First-principles data

Crystal, Symmetry, Case, Theory, Remark, Result
rock-salt MgO(100)/cubic ScF₃(100) interface, -, -, r2SCAN+rVV10 with HSE06 band edges, -, valence offset (film less substrate) 6.29 eV; conduction offset (film less substrate) 4.19 eV
MoSeS, P-3m1, electrons, HSE06 with spin–orbit coupling, -, Seebeck coefficient at 900 K (doping 1e+18 per cm³) -764 μV/K; Seebeck coefficient at 900 K (doping 1e+19 per cm³) -577 μV/K; Seebeck coefficient at 900 K (doping 1e+20 per cm³) -380 μV/K; Seebeck coefficient at 900 K (doping 1e+21 per cm³) -186 μV/K
tantalum platinum carbide (Ta₄PtC₃), P6₃/mmc, (101̄2)-oriented surface, DFT (r2SCAN), -, work function 3.8 eV
titanium niobium germanide (TiNb₂Ge), Cmcm, -, DFT (r2SCAN), "metallic, and in good metals electrons carry most of the heat", bulk over shear modulus 2.59; longitudinal sound speed 5.66 km/s; transverse sound speed 2.86 km/s; mean sound speed 3.21 km/s; Debye temperature 369 K; minimum lattice thermal conductivity 0.95 W/(m K)
NbV₄Ni intermetallic, F4̄3m, -, PET-OMat-S (machine-learned potential), without LO-TO splitting, highest zone-center phonon 381 cm⁻¹
Cd3HgSn4Se4, P3m1, -, DFT (r2SCAN), -, shear modulus (Hill average) 8.80 GPa; Young's modulus (Hill average) 21.32 GPa; elastic constant C11 24.37 GPa; elastic constant C12 4.08 GPa; elastic constant C13 7.02 GPa; elastic constant C33 26.68 GPa
La8Au2Si, C2/m, -, DFT (r2SCAN), -, resistivity times mean free path along worst axis 30.2 ×10⁻¹⁶ Ω m²
Ca₃YZn₄ intermetallic, P4/mmm, -, DFT (r2SCAN), -, permittivity at 633 nm (ε1) -3.8; permittivity at 633 nm (ε2) 9.3
tetragonal LaOF(001)/fcc Au(100) stack, -, -, r2SCAN+rVV10, an idealized interface; this method failed its lab check, inverse interface capacitance with relaxed ions 1.0 m²/F; added equivalent oxide thickness with relaxed ions 0.4 Å
apatite-type Ba₅V₃O₁₂Cl, -, -, DFT (r2SCAN), -, quadrupole coupling size (Cl) 4.74 MHz; highest NQR line (Cl) 2.37 MHz
Sc₄ZrCu intermetallic, P4/mmm, -, DFT (r2SCAN), -, calculated band gap 0.0 eV
amorphous B29N25H23Si23 at 1.845 g/cm³, -, -, r2SCAN+rVV10, a learned potential made the glass, pressure 0.8 GPa